Computed values

| Crystal | Symmetry | Method | Conventional cell volume [Å³] | Number of atoms in the cell |
|---|---|---|---|---|
| La₂O₂Te | P3̄m1 | HSE | 112.2 | 5 |